Calculated properties

* orthorhombic cesium platinum sulfide (Cs2Pt3S4) (space group Fmmm), at 600 K: r2SCAN+rVV10 wavenumber below which vibrational modes carry 50% of the heat current 51 1/cm, wavenumber below which vibrational modes carry 90% of the heat current 148 1/cm
* Cs3RbIr2Cl2Br10 (space group Pmm2): DFT-LDA calculated energy gap 0.00 eV